| formula | symmetry | system | theory | remark | result | experiment |
|---|---|---|---|---|---|---|
| Au₅Sb₃ (gold antimonide) | P4/mmm | - | r2SCAN | - | Fermi-level DOS projected onto Au 5d orbitals (per eV per Au atom) 0.089; Fermi-level DOS projected onto Sb 5s orbitals (per eV per Sb atom) 0.050; Fermi-level DOS projected onto Sb 5p orbitals (per eV per Sb atom) 0.47 | - |
| HfCuSn2 | P4/nmm | - | r2SCAN | - | real part of the dielectric constant at a wavelength of 633 nm 5.3; ε″(633 nm) 25 | - |
| K₂TlAgF₆ (potassium thallium silver fluoride) | P2₁/c | - | r2SCAN | - | energy above the ground-state hull 24 meV atom⁻¹; E_coh 3.48 eV per atom; ρ 4.88 g cm⁻³; formation energy E_f calculated with spin–orbit coupling (SOC) -2.271 eV per atom | - |
| BaAgSiGe2 | I4mm | - | PBEsol | doubtful | intraband plasma frequency ωp (E ∥ c) 2.314 eV; c-axis resistivity–mean free path product 67.01 10⁻¹⁶ Ω m² | - |
| intermetallic FeZn₁₃ | C2/m | - | TASK | - | DOS near EF (about ±0.4 eV) 0.248 states/eV per atom | - |
| intermetallic Ta₃Rh₅ | Cmmm | - | revTPSS | - | DOS near EF (about ±0.2 eV) 0.802 states/eV per atom | - |
| Sc₂Ga₂InN₅ (scandium gallium indium nitride) | Immm | - | PBEsol | - | shear modulus (VRH average) 124.2 GPa; polycrystalline Young's modulus (Hill) 309.8 GPa; ω_max(Γ) of the simulation cell 655.3 cm^-1; νH 0.247; speed of sound (longitudinal, polycrystalline) 7.638 km/s; polycrystalline transverse sound velocity 4.424 km/s | - |
| Tl₄PbTe₃ (thallium lead telluride) | I4/mcm | - | r2SCAN+rVV10 | - | average volume of thallium atoms by Bader partitioning 28.9 Å³; average volume of lead atoms by Bader partitioning 27.1 Å³; average volume of tellurium atoms by Bader partitioning 38.6 Å³ | - |
| chlorargyrite (AgCl) | - | - | rVV10 | - | E_form -0.60 eV per atom | formation enthalpy = -127 kJ/mol (298.15 K) |
| intermetallic TaNb₆Bi | Pm3̄ | - | r2SCAN | - | Fermi-level DOS projected onto Ta 5d orbitals (per eV per Ta atom) 0.58; Fermi-level DOS projected onto Nb 4d orbitals (per eV per Nb atom) 0.47; Fermi-level DOS projected onto Bi 6s orbitals (per eV per Bi atom) 0.008; Fermi-level DOS projected onto Bi 6p orbitals (per eV per Bi atom) 0.030 | - |
| intermetallic Sc₅Pt₆Sn | Immm | - | r2SCAN | - | CIELAB lightness 75; color coordinate a* 4; CIELAB b* (+ yellow, − blue) 19; C* 20 | - |
| IrAg2Zn3 | Cmmm | neutral Zn vacancy, site 4l at 0 0.5 0.24, Zn-rich | r2SCAN | - | E_form 1.02 eV | - |
| Re(101̄0)–ZrNCl monolayer interface | - | - | r2SCAN+rVV10 with HSE06 band edges | this method failed a lab check: a barrier's change between two contacts, against spectra | n-type Schottky barrier height 0.094 eV; p-type Schottky barrier height 2.787 eV | - |
| FeNi2Zn | P4/mmm | - | r2SCAN | - | magnetic moment per atom 0.97 Bohr magnetons per atom | - |
| Ba₂BiAs₂ (barium bismuth arsenide) | Cmmm | - | r2SCAN+rVV10 | - | bare intraband plasma frequency ħω_p 3.37 eV; minimum unscreened plasma energy over polarizations 2.77 eV; lowest plasmon energy 11.49 eV; solar absorptance of an opaque sample 59 %; light transmittance τv of a 10 nm layer 38 %; hyperbolic window width 0.04 eV | - |
| Ag2HfSe3 | C2/m | - | r2SCAN | - | volume per atom 23.8 Å^3/atom | - |
| Sr2Ag3Au | Cm | - | r2SCAN | - | bare intraband plasma frequency ħω_p 4.43 eV; minimum unscreened plasma energy over polarizations 3.93 eV; lowest plasmon energy 7.41 eV; localised surface plasmon Q factor (−ε1/ε2) for 633 nm light 0.40; solar absorptance of an opaque sample 37 %; light transmittance τv of a 10 nm layer 33 % | - |
| intermetallic Ti₄Cu₃Zn₂ | C2/m | - | r2SCAN | - | volume per atom 14.4 Å^3/atom | - |
| BiCuZrS₄ (bismuth copper zirconium sulfide) | Imma | - | HSE06 + spin-orbit coupling | - | intrinsic charge-carrier density (ni, 600 K) 8.7e+15 cm⁻³; intrinsic charge-carrier density (ni, 900 K) 3.4e+17 cm⁻³ | - |
| SnO | Cmce | - | r2SCAN+rVV10 shifted to the HSE06 gap | - | calculated offset of the absorption onset above the band gap 0.41 eV; threshold energy for direct absorption of 10 per micrometer 2.73 eV; absorption coefficient at 589 nm from direct transitions 0.00 per μm; ideal solar cell efficiency for a 0.5 μm thick absorber with direct absorption only 10.0 % | - |
| I4̄2d CuInS₂(101) on I4̄2d CuGaSe₂(101), coincidence cell 2 | - | - | r2SCAN+rVV10 with dielectric-dependent hybrid r2SCAN band edges | not checked against measurements | valence band offset (film relative to the substrate) -0.19 eV; conduction band offset (film relative to the substrate) -0.35 eV | - |
| La2SiO5 | P21/c | Sr substituting for La (7-fold site), 1 in 8 | r2SCAN0 | - | calculated widest band gap in the vicinity of the Fermi level 3.942 eV; total magnetic moment per cell 1 μB; largest local magnetic moment (spin contribution) 0.714 μB | La2SiO5 (P21/c): optical gap = 4.94 eV (undoped, indirect Tauc plot, diffuse reflectance) |
| NaCdVO₄ (sodium cadmium vanadium oxide) | Cmcm | - | r2SCAN | - | K/μ 2.54; speed of longitudinal sound waves 5.59 km/s; sound velocity vT (shear mode) 2.84 km/s; average elastic wave velocity vm 3.18 km/s; Debye temperature TD 399 K; glass limit of κ_lat 1.1 W/(m K) | - |
| Zr₄Co₄Ge₇ (zirconium cobalt germanide) | I4/mmm | - | HSE06 | - | calculated band gap 0.00 eV | - |
| Al₂MoO₆ (aluminum molybdenum oxide) | P4₂/mnm | hydrogen interstitial defect | r2SCAN with HSE06 band edges | further charges may be stable | transition level ε(1+/0) measured from the VBM 1.75 eV; transition level ε(1+/0) measured down from the CBM 0.46 eV | - |
| Sr₃Al₃Ge₂SbO₁₄ | P321 | - | r2SCAN | - | volume per atom 13.1 Å^3/atom | - |
| R32 Ni₃Se₂(101̄1) deposited on P4₂/nmc ZrO₂(001) | - | - | r2SCAN+rVV10 with HSE06 band edges | this method failed a lab check: a barrier's change between two metals on one substrate | n-type Schottky barrier height 1.33 eV; p-type Schottky barrier height 4.37 eV | - |
| Ca₂Al₂O₅ (calcium aluminum oxide) | Ima2 | - | r2SCAN | - | maximum e33 over all directions 0.50 C/m2; piezoelectric coefficient d33 maximized over crystal orientation 2.8 pC/N; maximum shear piezoelectric coefficient d 5.8 pC/N; magnitude of the hydrostatic piezoelectric coefficient dh 0.9 pC/N; maximum longitudinal piezoelectric voltage coefficient 26.8 mV m/N; highest electromechanical coupling constant K² (thickness mode) 0.9 % | - |
| Hf₄PbC₂Se | P6̄m2 | - | PET-OMat-S (machine-learned potential) | - | elastic stiffness constant C44 87.44 GPa; νH 0.244; speed of sound (longitudinal, polycrystalline) 4.482 km/s; polycrystalline transverse sound velocity 2.606 km/s; θD from the mean sound velocity 334.0 K | - |
| BaGa₂O₄ (barium gallium oxide) | I4₁/a | - | r2SCAN | - | wavenumber of the lowest-lying optical phonon at the Brillouin zone centre (negative if imaginary) -66.97 cm^-1; ⟨ε∞⟩ 4.052; long-wavelength index of refraction (isotropic average) 2.013; optical birefringence (extraordinary minus ordinary) 0.090 | - |
| BaPd(PO4)2 | C2/m | at 300 K | r2SCAN | - | median heat-carrier speed in the most thermally conductive direction 2.4 km/s | - |
| SrGaO2Cl | C2/m | - | HSE06 | - | calculated band gap 5.10 eV | - |